Formula & Space group & Case & Method & Remark & Result \\
\hline
Al$_2$SeSi & I-42d & electrons in the conduction band & HSE06 + SOC & - & peak relaxation-time-normalized power factor at room temperature 6.6 ×10¹⁰ W/(m K² s); peak relaxation-time-normalized power factor at 600 K 21 ×10¹⁰ W/(m K² s); peak relaxation-time-normalized power factor at 900 K 39 ×10¹⁰ W/(m K² s) \\
BaCaSb$_2$Zn & Cmc2$_1$ & electrons in the conduction band & r2SCAN + SOC & The undoped crystal's own electrons and holes change the coefficient by 10 μV/K or more up to 10¹⁸ per cm³ at 300 K, up to 10¹⁹ at 600 K and up to 10¹⁹ at 900 K, and the second set's often at heavier doping and lower temperature too. Those values hang on the gap, and on giving electrons and holes the same relaxation time. r2SCAN usually makes a gap too narrow. HSE06 gives these bands a gap of 0.36 eV & maximum S²σ/τ at 900 K for abs(S) ≥ 100 μV/K 18 ×10¹⁰ W/(m K² s) \\
La$_2$O$_7$ScTa & Imma & hole-type charge carriers & r2SCAN + SOC & - & peak relaxation-time-normalized power factor at room temperature 12 ×10¹⁰ W/(m K² s); peak relaxation-time-normalized power factor at 600 K 21 ×10¹⁰ W/(m K² s); peak relaxation-time-normalized power factor at 900 K 24 ×10¹⁰ W/(m K² s) \\
BiO$_3$Sc & Pnma & hole-type charge carriers & r2SCAN + SOC & - & peak relaxation-time-normalized power factor at room temperature 23 ×10¹⁰ W/(m K² s); peak relaxation-time-normalized power factor at 600 K 39 ×10¹⁰ W/(m K² s); peak relaxation-time-normalized power factor at 900 K 44 ×10¹⁰ W/(m K² s) \\
ordered AlSb$_{0.25}$As$_{0.75}$ & P-43m & electrons in the conduction band & HSE06 + SOC & - & peak relaxation-time-normalized power factor at room temperature 1.8 ×10¹⁰ W/(m K² s); peak relaxation-time-normalized power factor at 600 K 4.9 ×10¹⁰ W/(m K² s); peak relaxation-time-normalized power factor at 900 K 9.7 ×10¹⁰ W/(m K² s) \\
AsS2 & P-1 & electrons & r2SCAN + SOC & - & peak relaxation-time-normalized power factor at room temperature 19 ×10¹⁰ W/(m K² s); peak relaxation-time-normalized power factor at 600 K 44 ×10¹⁰ W/(m K² s); peak relaxation-time-normalized power factor at 900 K 67 ×10¹⁰ W/(m K² s) \\
BaGaO$_7$YZn$_3$ & P6$_3$mc & hole-type charge carriers & HSE06 + SOC & - & peak relaxation-time-normalized power factor at room temperature 23 ×10¹⁰ W/(m K² s); peak relaxation-time-normalized power factor at 600 K 39 ×10¹⁰ W/(m K² s); peak relaxation-time-normalized power factor at 900 K 46 ×10¹⁰ W/(m K² s) \\
HfIn$_2$S$_3$ & P2$_1$/m & electrons in the conduction band & r2SCAN + SOC & The undoped crystal's own electrons and holes change the coefficient by 10 μV/K or more up to 10¹⁹ per cm³ at 300 K, up to 10²⁰ at 600 K and up to 10²⁰ at 900 K, and the second set's often at heavier doping and lower temperature too. Those values hang on the gap, and on giving electrons and holes the same relaxation time. r2SCAN usually makes a gap too narrow. HSE06 gives these bands a gap of 0.11 eV & maximum S²σ/τ at room temperature for abs(S) ≥ 100 μV/K 7.7 ×10¹⁰ W/(m K² s); maximum S²σ/τ at 600 K for abs(S) ≥ 100 μV/K 27 ×10¹⁰ W/(m K² s) \\
RbBS2 & R-3c & holes & HSE06 + SOC & - & peak relaxation-time-normalized power factor at room temperature 5.0 ×10¹⁰ W/(m K² s); peak relaxation-time-normalized power factor at 600 K 7.5 ×10¹⁰ W/(m K² s); peak relaxation-time-normalized power factor at 900 K 8.5 ×10¹⁰ W/(m K² s) \\
Cu2HfSe3 & C2/m & electrons & r2SCAN + SOC & The undoped crystal's own electrons and holes change the coefficient by 10 μV/K or more up to 10¹⁸ per cm³ at 600 K and up to 10¹⁹ at 900 K, and the second set's often at heavier doping and lower temperature too. Those values hang on the gap, and on giving electrons and holes the same relaxation time. r2SCAN usually makes a gap too narrow & peak relaxation-time-normalized power factor at room temperature 8.0 ×10¹⁰ W/(m K² s); peak relaxation-time-normalized power factor at 600 K 19 ×10¹⁰ W/(m K² s); peak relaxation-time-normalized power factor at 900 K 26 ×10¹⁰ W/(m K² s) \\
Ag5InF8 & C2/m & holes & r2SCAN + SOC & The undoped crystal's own electrons and holes change the coefficient by 10 μV/K or more up to 10¹⁸ per cm³ at 600 K and up to 10²⁰ at 900 K, and the second set's often at heavier doping and lower temperature too. Those values, of which some even have their sign reversed, hang on the gap, and on giving electrons and holes the same relaxation time. r2SCAN usually makes a gap too narrow. HSE06 gives these bands a gap of 2.23 eV; The holes are so heavy that they may hop rather than move in bands, which the calculation assumes & peak relaxation-time-normalized power factor at room temperature 6.1 ×10¹⁰ W/(m K² s); peak relaxation-time-normalized power factor at 600 K 6.7 ×10¹⁰ W/(m K² s); peak relaxation-time-normalized power factor at 900 K 6.8 ×10¹⁰ W/(m K² s) \\
KZn4Sb3O12 & R3 & electrons & r2SCAN + SOC & - & peak relaxation-time-normalized power factor at room temperature 2.2 ×10¹⁰ W/(m K² s); peak relaxation-time-normalized power factor at 600 K 6.1 ×10¹⁰ W/(m K² s); peak relaxation-time-normalized power factor at 900 K 11 ×10¹⁰ W/(m K² s) \\
AlBa$_3$Sb$_3$ & Cmce & hole-type charge carriers & HSE06 + SOC & - & peak relaxation-time-normalized power factor at room temperature 7.8 ×10¹⁰ W/(m K² s); peak relaxation-time-normalized power factor at 600 K 19 ×10¹⁰ W/(m K² s); peak relaxation-time-normalized power factor at 900 K 24 ×10¹⁰ W/(m K² s) \\
gamma-N$_5$P$_3$ & - & electrons in the conduction band & HSE06 + SOC & - & peak relaxation-time-normalized power factor at room temperature 13 ×10¹⁰ W/(m K² s); peak relaxation-time-normalized power factor at 600 K 24 ×10¹⁰ W/(m K² s); peak relaxation-time-normalized power factor at 900 K 35 ×10¹⁰ W/(m K² s) \\
BaS$_5$Sn$_2$ & Pccn & electrons in the conduction band & HSE06 + SOC & - & peak relaxation-time-normalized power factor at room temperature 3.8 ×10¹⁰ W/(m K² s); peak relaxation-time-normalized power factor at 600 K 7.8 ×10¹⁰ W/(m K² s); peak relaxation-time-normalized power factor at 900 K 12 ×10¹⁰ W/(m K² s) \\
K$_2$O$_{12}$P$_4$Pb & I-4 & hole-type charge carriers & r2SCAN + SOC & - & peak relaxation-time-normalized power factor at room temperature 4.8 ×10¹⁰ W/(m K² s); peak relaxation-time-normalized power factor at 600 K 11 ×10¹⁰ W/(m K² s); peak relaxation-time-normalized power factor at 900 K 13 ×10¹⁰ W/(m K² s) \\
AsBa$_2$MgP & Cmc2$_1$ & hole-type charge carriers & HSE06 + SOC & - & peak relaxation-time-normalized power factor at room temperature 8.4 ×10¹⁰ W/(m K² s); peak relaxation-time-normalized power factor at 600 K 20 ×10¹⁰ W/(m K² s); peak relaxation-time-normalized power factor at 900 K 28 ×10¹⁰ W/(m K² s) \\
H$_6$IrLi$_3$ & Pnma & hole-type charge carriers & HSE06 + SOC & - & peak relaxation-time-normalized power factor at room temperature 4.0 ×10¹⁰ W/(m K² s); peak relaxation-time-normalized power factor at 600 K 5.6 ×10¹⁰ W/(m K² s); peak relaxation-time-normalized power factor at 900 K 6.1 ×10¹⁰ W/(m K² s) \\
As$_3$Cd$_2$I & C2/c & electrons in the conduction band & r2SCAN + SOC & - & maximum S²σ/τ at room temperature for abs(S) ≥ 100 μV/K 5.2 ×10¹⁰ W/(m K² s); maximum S²σ/τ at 600 K for abs(S) ≥ 100 μV/K 20 ×10¹⁰ W/(m K² s) \\
Ce(AsO4)F & Pnma & holes & HSE06 + SOC & - & peak relaxation-time-normalized power factor at room temperature 6.0 ×10¹⁰ W/(m K² s); peak relaxation-time-normalized power factor at 600 K 11 ×10¹⁰ W/(m K² s); peak relaxation-time-normalized power factor at 900 K 13 ×10¹⁰ W/(m K² s) \\
C$_6$H$_4$BrCu$_2$N$_5$ & Cc & hole-type charge carriers & r2SCAN + SOC & The undoped crystal's own electrons and holes change the coefficient by 10 μV/K or more up to 10¹⁸ per cm³ at 900 K, and the second set's often at heavier doping and lower temperature too. Those values hang on the gap, and on giving electrons and holes the same relaxation time. r2SCAN usually makes a gap too narrow & peak relaxation-time-normalized power factor at room temperature 5.2 ×10¹⁰ W/(m K² s); peak relaxation-time-normalized power factor at 600 K 5.8 ×10¹⁰ W/(m K² s); peak relaxation-time-normalized power factor at 900 K 6.8 ×10¹⁰ W/(m K² s) \\
CuOScSe & P4/nmm & hole-type charge carriers & HSE06 + SOC & - & peak relaxation-time-normalized power factor at room temperature 28 ×10¹⁰ W/(m K² s); peak relaxation-time-normalized power factor at 600 K 64 ×10¹⁰ W/(m K² s); peak relaxation-time-normalized power factor at 900 K 91 ×10¹⁰ W/(m K² s) \\
Se$_5$Te & C2 & electrons in the conduction band & r2SCAN + SOC & The undoped crystal's own electrons and holes change the coefficient by 10 μV/K or more up to 10¹⁸ per cm³ at 900 K, and the second set's often at heavier doping and lower temperature too. Those values hang on the gap, and on giving electrons and holes the same relaxation time. r2SCAN usually makes a gap too narrow. HSE06 gives these bands a gap of 1.30 eV & peak relaxation-time-normalized power factor at room temperature 8.6 ×10¹⁰ W/(m K² s); peak relaxation-time-normalized power factor at 600 K 30 ×10¹⁰ W/(m K² s); peak relaxation-time-normalized power factor at 900 K 53 ×10¹⁰ W/(m K² s) \\
ordered Ga$_{0.25}$Al$_{0.75}$Sb & P-43m & electrons in the conduction band & HSE06 + SOC & - & maximum S²σ/τ at room temperature for abs(S) ≥ 100 μV/K 1.4 ×10¹⁰ W/(m K² s); maximum S²σ/τ at 600 K for abs(S) ≥ 100 μV/K 6.1 ×10¹⁰ W/(m K² s) \\